crystal	theory	polycrystalline shear modulus G [GPa]	Young's modulus (isotropic average) [GPa]	orientation-averaged Poisson's ratio	C11 [GPa]	C12 [GPa]	C13 [GPa]	observed
GaAs	revTPSS	42.3	105	0.239	106	47.2	47.2	shear modulus 48.7 GPa, Young's modulus 116 GPa, Poisson's ratio 0.24, C11 121.1 GPa, C12 53.8 GPa (zincblende, 300 K, recommended value)